1. YBaGe2 (space group C2/m): DFT (r2SCAN) conventional cell volume 451.5 Å³, number of formula units Z 4